Formula; Space group; Case; Method; Result
rhodium tin germanide (Rh8SnGe2); Immm, No. 71; -; r²SCAN; ΔEf -0.27 eV/atom
scandium copper silicide (ScCu4Si2); P4_2/mnm, No. 136; -; r²SCAN; "resistivity temperature coefficient α at room temperature 0.38 % per K; ρ(77 K) 3.3 μΩ-cm; resistivity of a 8 nm nanowire along the most favorable of the three axes at room temperature 25 μΩ-cm; current-weighted electron mean free path at room temperature 7.4 nm; τ_Drude (300 K) 13 fs; κe (Wiedemann–Franz, 300 K) 30 W/m-K"
B19 TiPt; Pmma; +1.5% uniaxial strain along [001]; PET-OMat-S (machine-learned potential); frequency of the lowest Γ-point optical mode (negative values denote imaginary frequencies) 61.27 cm-1
Bi2ClO4Tl; P4/mmm, No. 123; -; r2SCAN shifted to the HSE06 gap; "calculated absorption onset relative to the band gap 0.65 eV; energy at which direct absorption first reaches 10 per micrometre 3.94 eV; absorption coefficient at 589 nm from direct transitions 0.00 per μm; ideal solar cell efficiency for a 0.5 μm thick absorber with direct absorption only 3.1 %"
Pd-Au-Zn compound PdAu2Zn2; R-3m, No. 166; at 4.5 GPa; GGA-PBEsol; frequency of the lowest Γ-point optical mode (negative values denote imaginary frequencies) 102.7 cm-1
Cu3ZnTe4; Cm; -; r2SCAN+rVV10; calculated energy gap 0.00 eV
Sr-Ir-Ga compound SrIrGa4; Pmma, No. 51; -; r²SCAN; "current spin polarization (I_maj − I_min)/(I_maj + I_min) 0.00 %; ωp,min over all directions 3.09 eV; ωp (maximum over directions) 4.50 eV; product of bulk resistivity and electron mean free path 22.5 10⁻¹⁶ Ω m²; ρ × λ (best axis) 17.2 10⁻¹⁶ Ω m²; ρλ figure of merit along the least favorable axis 32.2 10⁻¹⁶ Ω m²"
chromium boride (CrB4); Immm, No. 71; +1.6% biaxial strain in the (001) plane; GGA-PBEsol; frequency of the lowest Γ-point optical mode (negative values denote imaginary frequencies) 364.0 cm-1